We ran PET-OMat-S (machine-learned potential) on Mg2Si (Fm-3m) and found that its unit cell volume is 258.0 Å³ and its number of formula units Z is 4.
When PdPtSi2 (Pmc21) is calculated with DFT-PBEsol, the unit cell volume is 118.3 Å³ and the number of formula units Z is 2.
When Cu4Ti3 (I4/mmm) is calculated with PET-OMat-S (machine-learned potential), the unit cell volume (14 atoms) is 195.5 Å³.
We ran PET-OMat-S (machine-learned potential) on PbZr4Ge (Imma) and found that its unit cell volume (Z = 4) is 530.3 Å³.
We ran r2SCAN+rVV10 on Ba3P14 (P-1) and found that its unit cell volume is 468.7 Å³ and its number of formula units Z is 1.
When rocksalt AgBr (Fm-3m) is calculated with rev-vdW-DF2, the unit cell volume (Z = 4) is 191.4 Å³.
When ordered Ta1.5Nb0.5Se5 (Cm) is calculated with DFT-PBEsol, the unit cell volume (28 atoms) is 769.6 Å³ and the volume per atom is 27.49 Å³.
We ran DFT-r2SCAN on ilmenite SnTiO3 and found that its unit cell volume (hexagonal axes, Z = 6) is 483.0 Å³ and its volume per atom is 16.10 Å³.
When GaNaRb2I4 (P2/m) is calculated with DFT-r2SCAN, the unit cell volume (Z = 1) is 339.2 Å³ and the volume per atom is 42.40 Å³.
We ran DFT-HSE06 on InTbO3 (P63cm) and found that its unit cell volume (30 atoms) is 422.7 Å³ and its volume per atom is 14.09 Å³.
We ran MACE-MPA-0 (machine-learned potential) on ordered In0.25Ga0.5Al0.25P (Pm) and found that its unit cell volume (8 atoms) is 178.5 Å³ and its volume per atom is 22.31 Å³.
We ran PET-OMAD-S (machine-learned potential) on Y4Ga3BN8 (P3m1) and found that its unit cell volume is 223.7 Å³, its number of formula units Z is 1 and its volume per atom is 13.98 Å³.
When NbBr5 (P-1) is calculated with vdW-DF3-opt2, the unit cell volume is 360.4 Å³ and the number of atoms in the cell is 12.
We ran DFT-r2SCAN on InPt4Ti (Cmcm) and found that its unit cell volume is 404.4 Å³ and its number of atoms in the cell is 24.
We ran r2SCAN+D3(BJ) on SnZrHfSe5Te (Cm) and found that its unit cell volume (Z = 2) is 490.0 Å³ and its volume per atom is 27.22 Å³.
We ran DFT-PBE on Ti3Pt3Ni2 (Ibam) and found that its unit cell volume is 465.0 Å³ and its number of formula units Z is 4.
We ran rev-vdW-DF2 on Mo2SnSe4Te2 (P3m1) and found that its unit cell volume (Z = 1) is 219.1 Å³.
We ran PET-OMat-S (machine-learned potential) on Pd5Hf (F-43m) and found that its unit cell volume is 395.5 Å³ and its number of formula units Z is 4.
When hexagonal GeSb2Te4 is calculated with DFT-PBE, the unit cell volume (hexagonal axes) is 638.1 Å³, the number of atoms in the cell is 21 and the volume per atom is 30.38 Å³.
When orpiment (As2S3) is calculated with r2SCAN+rVV10, the unit cell volume (20 atoms) is 472.4 Å³.
When Au5Sr (P6/mmm) is calculated with DFT (LDA), the unit cell volume is 120.4 Å³ and the number of atoms in the cell is 6.
When RbHoF4 (P6/mmm) is calculated with r2SCAN+rVV10, the unit cell volume (18 atoms) is 329.8 Å³.
We ran DFT-PBEsol on Sr3GeSe4 (Pm-3m) and found that its unit cell volume (Z = 1) is 224.2 Å³.
We ran DFT-PBE on Co5Fe3 (Pmm2) and found that its unit cell volume is 91.05 Å³ and its number of formula units Z is 1.